Calculated properties

* tetragonal intermetallic KCdBi in P4/nmm, no. 129: PBE cell volume 211.0 Å³, number of atoms in the cell 6
* rhombohedral Sc8CS4 in R-3m, no. 166: r²SCAN cell volume (hexagonal axes) 742.2 Å³, number of atoms in the cell 39
* rhombohedral magnesium cadmium zinc telluride (MgCd2ZnTe4) in R3m, no. 160: MACE-MPA-0 (machine-learned potential) cell volume (hexagonal axes) 826.5 Å³, number of formula units Z 3
* RbSrRuO4 in P4/nmm: r²SCAN cell volume (Z = 2) 205.2 Å³
* tetragonal InAl3Zn4Rh4Ir4 in P-42m, no. 111: PET-OMAD-S (machine-learned potential) cell volume 218.4 Å³, number of formula units Z 1
* cubic yttrium manganese telluride (Y2MnTe4) in Fd-3m, no. 227: PBE cell volume 1926 Å³, number of formula units Z 8
* orthorhombic plumbous oxide (PbO) in Amm2, no. 38: LDA (remark: doubtful: it relaxed to a cell whose proportions differ from the given one's by over 8%) cell volume (Z = 6) 255.6 Å³
* Au4Sc in I4/m: r²SCAN cell volume (Z = 2) 177.1 Å³
* orthorhombic intermetallic Ba3Pd2In3 in Cmcm, no. 63: r²SCAN cell volume (32 atoms) 1002 Å³, volume per atom 31.32 Å³
* rhombohedral cadmium tin telluride (Cd3SnTe4) in R-3m, no. 166: MACE-MPA-0 (machine-learned potential) cell volume (hexagonal axes, 24 atoms) 715.2 Å³
* monoclinic MgSbO2F in P21/m, no. 11: vdW-DF cell volume 150.8 Å³, number of atoms in the cell 10, volume per atom 15.08 Å³
* BeCdZn2Se4 in R3m: r²SCAN cell volume (hexagonal axes, 24 atoms) 546.2 Å³
* cubic sodium lutetium ruthenium hydride (NaLuRuH6) in F-43m, no. 216: PBEsol cell volume (36 atoms) 320.1 Å³
* CdCl2 in R-3m: SevenNet-0+D3(BJ) (machine-learned potential) cell volume (hexagonal axes) 228.7 Å³, number of atoms in the cell 9, volume per atom 25.41 Å³
* Co4Al3Si in Im-3m: PET-OMat-S (machine-learned potential) cell volume (Z = 2) 181.1 Å³, volume per atom 11.32 Å³
* hexagonal intermetallic TaIn2 in P6222, no. 180: r²SCAN cell volume 187.5 Å³, number of formula units Z 3